First-principles data

| compound | space group | functional | result |
|---|---|---|---|
| Ca3P | Pnma | r2SCAN+rVV10 | electrons per atom (filled shells, P 3p) 4.9; band centre from the Fermi level (filled shells, P 3p) -2.83 eV |
| La8IrPt2C | P2/m | DFT-r2SCAN | electrons per atom (filled shells, Pt 5d) 8.8; band centre from the Fermi level (filled shells, Pt 5d) -3.93 eV; electrons per atom (filled shells, C 2p) 3.1; band centre from the Fermi level (filled shells, C 2p) -1.86 eV |
| Ta3V(PO4)6 | P1 | r2SCAN+U | electrons per atom (filled shells, Ta 5d) 2.3; band centre from the valence band top (filled shells, Ta 5d) -6.70 eV; electrons per atom (filled shells, V 3d) 3.0; band centre from the valence band top (filled shells, V 3d) -2.25 eV; electrons per atom (filled shells, P 3p) 1.0; band centre from the valence band top (filled shells, P 3p) -7.16 eV |
| triclinic C₁₅H₇F₃N₂OS | P1̄, no. 2 | r2SCAN+rVV10 | electrons per atom (filled shells, N 2p) 3.5; band centre from the valence band top (filled shells, N 2p) -3.22 eV; electrons per atom (filled shells, S 3p) 4.0; band centre from the valence band top (filled shells, S 3p) -2.04 eV; electrons per atom (filled shells, F 2p) 5.2; band centre from the valence band top (filled shells, F 2p) -5.85 eV |
| Hf2ON2 | P1 | DFT-r2SCAN | electrons per atom (filled shells, Hf 5d) 1.9; band centre from the valence band top (filled shells, Hf 5d) -3.39 eV; electrons per atom (filled shells, O 2p) 5.0; band centre from the valence band top (filled shells, O 2p) -4.17 eV; electrons per atom (filled shells, N 2p) 4.2; band centre from the valence band top (filled shells, N 2p) -2.24 eV |
| RbTlNpBr6 | P-31c | r2SCAN+U | electrons per atom (filled shells, Np 5f) 3.8; band centre from the valence band top (filled shells, Np 5f) -1.10 eV; electrons per atom (filled shells, Br 4p) 5.4; band centre from the valence band top (filled shells, Br 4p) -1.31 eV |
| tetragonal F1 Mn1 Ra1 Sb1 | P4/nmm, no. 129 | r2SCAN+rVV10 | electrons per atom (filled shells, F 2p) 5.8; band centre from the valence band top (filled shells, F 2p) -5.61 eV |
| TlCuHgSe2 | P2/c | r2SCAN+rVV10 | electrons per atom (filled shells, Tl 6s) 1.9; band centre from the valence band top (filled shells, Tl 6s) -5.06 eV; electrons per atom (filled shells, Tl 6p) 1.0; electrons per atom (filled shells, Cu 3d) 9.7; band centre from the valence band top (filled shells, Cu 3d) -2.48 eV; electrons per atom (filled shells, Hg 5d) 9.9 |
| rhombohedral C1 Sb1 Zr2 | R3̄m, no. 166 | DFT-r2SCAN | electrons per atom (filled shells, Zr 4d) 2.9; electrons per atom (filled shells, C 2p) 3.3; band centre from the Fermi level (filled shells, C 2p) -3.40 eV; electrons per atom (filled shells, Sb 5s) 1.6; band centre from the Fermi level (filled shells, Sb 5s) -9.86 eV; electrons per atom (filled shells, Sb 5p) 3.6 |
| monoclinic Au2 Cu2 Ga1 | C2/c, no. 15 | DFT-r2SCAN | electrons per atom (filled shells, Ga 4p) 2.7; band centre from the Fermi level (filled shells, Ga 4p) -4.37 eV |
| cubic Fe1 Ru1 Si1 V1 | F4̄3m, no. 216 | DFT-r2SCAN | electrons per atom (filled shells, Si 3p) 3.0; band centre from the Fermi level (filled shells, Si 3p) -4.90 eV |
| Sc6Rh2Au | Immm | DFT-r2SCAN | electrons per atom (filled shells, Sc 3d) 1.8; band centre from the Fermi level (filled shells, Sc 3d) -1.64 eV; electrons per atom (filled shells, Rh 4d) 8.5; band centre from the Fermi level (filled shells, Rh 4d) -3.01 eV; electrons per atom (filled shells, Au 5d) 9.5; band centre from the Fermi level (filled shells, Au 5d) -5.10 eV |
| cubic Ba1 Bi1 F7 | Pa3̄, no. 205 | DFT-r2SCAN | electrons per atom (filled shells, Ba 5p) 6.0; band centre from the valence band top (filled shells, Ba 5p) -8.27 eV; electrons per atom (filled shells, Bi 6s) 1.0; band centre from the valence band top (filled shells, Bi 6s) -7.88 eV; electrons per atom (filled shells, Bi 6p) 0.8; band centre from the valence band top (filled shells, Bi 6p) -3.47 eV |
| orthorhombic Ba1 Np1 O5 Rb2 | Immm, no. 71 | r2SCAN+U | electrons per atom (filled shells, Np 5f) 3.6; band centre from the valence band top (filled shells, Np 5f) -1.18 eV; electrons per atom (filled shells, O 2p) 4.8; band centre from the valence band top (filled shells, O 2p) -1.80 eV |
| orthorhombic Cr1 O1 | Cccm, no. 66 | r2SCAN+U | electrons per atom (filled shells, Cr 3d) 4.4; band centre from the valence band top (filled shells, Cr 3d) -1.78 eV; electrons per atom (filled shells, O 2p) 5.1; band centre from the valence band top (filled shells, O 2p) -4.64 eV |
| monoclinic Br5 Ga1 Ge1 | Cc, no. 9 | r2SCAN+rVV10 | electrons per atom (filled shells, Ga 4s) 1.0; band centre from the valence band top (filled shells, Ga 4s) -7.69 eV; electrons per atom (filled shells, Ga 4p) 1.6; electrons per atom (filled shells, Ge 4s) 1.9; band centre from the valence band top (filled shells, Ge 4s) -6.00 eV; electrons per atom (filled shells, Ge 4p) 1.7 |
| monoclinic Ge2 Ru1 | C2/m, no. 12 | DFT-r2SCAN | electrons per atom (filled shells, Ru 4d) 7.4; band centre from the Fermi level (filled shells, Ru 4d) -3.16 eV; electrons per atom (filled shells, Ge 4s) 1.4; band centre from the Fermi level (filled shells, Ge 4s) -8.97 eV; electrons per atom (filled shells, Ge 4p) 2.5; band centre from the Fermi level (filled shells, Ge 4p) -4.34 eV |
| orthorhombic Au1 Ga3 Y4 | Pmm2, no. 25 | DFT-r2SCAN | electrons per atom (filled shells, Ga 4p) 2.5; band centre from the Fermi level (filled shells, Ga 4p) -1.78 eV |
| trigonal Ca1 O8 P2 Ti1 | P3̄m1, no. 164 | DFT-r2SCAN | electrons per atom (filled shells, Ti 3d) 1.9; band centre from the valence band top (filled shells, Ti 3d) -4.45 eV; electrons per atom (filled shells, P 3p) 1.0; band centre from the valence band top (filled shells, P 3p) -5.15 eV; electrons per atom (filled shells, O 2p) 5.0; band centre from the valence band top (filled shells, O 2p) -2.90 eV |
| orthorhombic Mo5 Rh6 W1 | Cmmm, no. 65 | DFT-r2SCAN | electrons per atom (filled shells, W 5d) 4.8; band centre from the Fermi level (filled shells, W 5d) -3.04 eV; electrons per atom (filled shells, Mo 4d) 5.1; band centre from the Fermi level (filled shells, Mo 4d) -2.85 eV; electrons per atom (filled shells, Rh 4d) 8.1; band centre from the Fermi level (filled shells, Rh 4d) -3.26 eV |
| type III KGdP₄O₁₂ | - | DFT-r2SCAN | electrons per atom (filled shells, K 3p) 6.0; band centre from the valence band top (filled shells, K 3p) -10.76 eV; electrons per atom (filled shells, Gd 5d) 1.1; band centre from the valence band top (filled shells, Gd 5d) -3.66 eV; electrons per atom (filled shells, Gd 4f) 7.0; band centre from the valence band top (filled shells, Gd 4f) -2.10 eV |
| Tm2Fe17C3 | R-3m | DFT-r2SCAN | electrons per atom (filled shells, Tm 5d) 2.3; band centre from the Fermi level (filled shells, Tm 5d) -2.87 eV; electrons per atom (filled shells, Fe 3d) 6.7; band centre from the Fermi level (filled shells, Fe 3d) -2.64 eV; electrons per atom (filled shells, C 2p) 3.5; band centre from the Fermi level (filled shells, C 2p) -4.60 eV |
| orthorhombic Ru1 Zr3 | Cmcm, no. 63 | DFT-r2SCAN | electrons per atom (filled shells, Zr 4d) 3.0; band centre from the Fermi level (filled shells, Zr 4d) -1.67 eV; electrons per atom (filled shells, Ru 4d) 7.4; band centre from the Fermi level (filled shells, Ru 4d) -2.65 eV |
| Al2AsSe4 | P4/nnc | r2SCAN+rVV10 | electrons per atom (filled shells, Al 3p) 1.7; electrons per atom (filled shells, As 4s) 1.9; band centre from the valence band top (filled shells, As 4s) -9.73 eV; electrons per atom (filled shells, As 4p) 2.8; electrons per atom (filled shells, Se 4p) 4.5; band centre from the valence band top (filled shells, Se 4p) -2.40 eV |